## rhombohedral LiCa$_3$SbO$_6$ [#167]
r²SCAN+U, scaled to measurement results
Mn⁴⁺ ²E emission energy (r2SCAN+U): 1.77 eV